## monolayer WSi2N4 supported on iridium(110)
r2SCAN+rVV10 with HSE06 band edges results
remark: this method failed a lab check: a barrier's change between two contacts, against spectra
barrier height ΦBn: 0.958 eV
barrier height ΦBp: 1.736 eV

## Ni3Si on Si(001), with segregated Be
r2SCAN with HSE06 band edges results
remark: this method failed its lab check
barrier height ΦBn: 0.61 eV
barrier height ΦBp: 0.51 eV

## Ti3AlN(110)/RbNdS2(10-14) Schottky contact
r2SCAN+rVV10 with HSE06 band edges results
remark: this method failed a lab check: a barrier's change between two metals on one substrate; 4f levels left out
barrier height ΦBn: 0.617 eV
barrier height ΦBp: 2.46 eV

## MoSi2(110)/Si(001) contact with N dopant atoms on interfacial Si sites, areal density 1.12 × 10¹⁴ cm⁻²
HSE06 results
remark: another sort of site lies lower; an idealized interface; the same calculation in r2SCAN failed its lab check
n-type Schottky barrier height: 0.75 eV
SBH for holes: 0.40 eV

## gallium nitride (0001) with a ZrRu2 overlayer
r2SCAN with HSE06 band edges results
remark: this method failed its lab check
barrier height ΦBn: 0.13 eV
barrier height ΦBp: 3.02 eV

## monolayer zirconium diselenide supported on tungsten(110)
r2SCAN+rVV10 with HSE06 band edges results
remark: the sheet didn't stay whole; this method failed a lab check: a barrier's change between two contacts, against spectra
barrier height ΦBn: 0.469 eV
barrier height ΦBp: 0.573 eV

## niobium(110)/thorium silicate (110) Schottky contact
r2SCAN+rVV10 with HSE06 band edges results
remark: this method failed a lab check: a barrier's change between two metals on one substrate
barrier height ΦBn: 1.82 eV
barrier height ΦBp: 4.98 eV

## gallium nitride (000-1) with an YRh2 overlayer
r2SCAN with HSE06 band edges results
remark: this method failed its lab check
barrier height ΦBn: -0.06 eV
barrier height ΦBp: 3.21 eV

## LiTl(110)/indium phosphide (110) Schottky contact
r2SCAN+rVV10 with HSE06 band edges results
remark: this method failed a lab check: a barrier's change between two metals on one substrate
barrier height ΦBn: 0.43 eV
barrier height ΦBp: 0.95 eV

## silicon(110) with a zirconium monosilicide overlayer, with segregated S
r2SCAN with HSE06 band edges results
remark: this method failed its lab check
barrier height ΦBn: 0.33 eV
barrier height ΦBp: 0.79 eV

## nickel disilicide (110)/titanium dioxide (100) [P4_2/mnm] Schottky contact
r2SCAN+rVV10 with HSE06 band edges results
remark: this method failed a lab check: a barrier's change between two metals on one substrate
barrier height ΦBn: 0.47 eV
barrier height ΦBp: 2.90 eV

## P in place of Si at the interface of TiSi(010) on Si(110), 1.59×10¹⁴ per cm²
r²SCAN results
remark: an idealized interface; this method failed its lab check
n-type Schottky barrier height: 0.27 eV
SBH for holes: 0.51 eV

## Pd3S(111)/cubic cadmium sulfide (100) Schottky contact
r2SCAN+rVV10 with HSE06 band edges results
remark: this method failed a lab check: a barrier's change between two metals on one substrate
barrier height ΦBn: 0.476 eV
barrier height ΦBp: 1.63 eV

## germanium(100) with a ZrGa2 overlayer
r2SCAN with HSE06 band edges results
remark: this method failed its lab check
barrier height ΦBn: 0.47 eV
barrier height ΦBp: 0.18 eV

## indium phosphide (100) with a Hf3Si2 overlayer
r2SCAN with HSE06 band edges results
remark: this method failed a lab check: a barrier's change between two contacts on one III–V crystal; this method failed a lab check: a barrier's change between two nitrides or other such compounds on Si or Ge
barrier height ΦBn: 0.26 eV
barrier height ΦBp: 1.08 eV

## iron(100)/sodium fluoride (100) Schottky contact
r2SCAN+rVV10 with HSE06 band edges results
remark: this method failed a lab check: a barrier's change between two metals on one substrate
barrier height ΦBn: 2.69 eV
barrier height ΦBp: 6.14 eV

## indium(101)/rhombohedral copper aluminum oxide (01-12) Schottky contact
r2SCAN+rVV10 with HSE06 band edges results
remark: this method failed a lab check: a barrier's change between two metals on one substrate
barrier height ΦBn: 1.21 eV
barrier height ΦBp: 2.29 eV

## praseodymium dihydride (111)/KPrTe2(10-14) Schottky contact
r2SCAN+rVV10 with HSE06 band edges results
remark: this method failed a lab check: a barrier's change between two metals on one substrate; 4f levels left out
barrier height ΦBn: 0.114 eV
barrier height ΦBp: 1.49 eV

## monolayer gallium(II) sulfide supported on zirconium silicon selenide
r2SCAN+rVV10 with HSE06 band edges results
remark: this method failed a lab check: a barrier's change between two contacts, against spectra
barrier height ΦBn: 1.34 eV
barrier height ΦBp: 1.93 eV

## silicon(110) with a gadolinium monosilicide overlayer, with segregated Al
r2SCAN with HSE06 band edges results
remark: this method failed its lab check; 4f levels left out
barrier height ΦBn: 0.47 eV
barrier height ΦBp: 0.65 eV

## aluminum arsenide (001) with a LaIr5 overlayer
r2SCAN with HSE06 band edges results
remark: this method failed its lab check
barrier height ΦBn: 0.63 eV
barrier height ΦBp: 1.36 eV

## palladium(100)/zinc telluride (100) Schottky contact
r2SCAN+rVV10 with HSE06 band edges results
remark: this method failed a lab check: a barrier's change between two metals on one substrate
barrier height ΦBn: 1.70 eV
barrier height ΦBp: 0.332 eV

## R-3m LiPb(10-11) on Pnma YCuS2(100)
r2SCAN+rVV10 with HSE06 band edges results
remark: this method failed a lab check: a barrier's change between two metals on one substrate
barrier height ΦBn: 0.24 eV
barrier height ΦBp: 2.41 eV

## Ag(001) on MgWO4(010) (wolframite structure)
r2SCAN+rVV10 with HSE06 band edges results
barrier height ΦBn: 0.69 eV